DFT results

ordered TiS1.5Te0.5 [P3m1] / HSE06+D3(BJ) / lowest Γ-point phonon frequency excluding acoustic modes (imaginary reported as negative): 43.92 cm^-1
UMoO5 [Pcca] / r2SCAN+U / electric field gradient Vzz at Mo: 19.9 ×10²¹ V/m² / Mo quadrupolar asymmetry parameter ηQ: 0.29 / abs(CQ) for Mo: 10.6 MHz / highest nuclear quadrupole resonance frequency of molybdenum: 3.12 MHz
Ca2BN [C2/m] / HSE06+D3 (remark: without scattering by electrons; metallic, and in good metals electrons carry most of the heat; the lattice part leaves out scattering by electrons, so may be too high) / κph(300 K) along a from HSE06 Boltzmann transport calculations: 4.25 W/(m K) / lattice thermal conductivity κb at 300 K from HSE06 BTE calculations: 15.95 W/(m K) / lattice thermal conductivity along the c axis at 300 K (BTE, HSE06): 10.31 W/(m K) / phonon thermal conductivity in the direction of highest conductivity at 300 K from HSE06 Boltzmann transport calculations: 15.95 W/(m K) / average isotopically pure lattice thermal conductivity at 300 K (BTE, HSE06): 11.71 W/(m K)
Rb3ThNp2S6 [C2/m] / r2SCAN+rVV10 / E_f: -1.9 eV atom⁻¹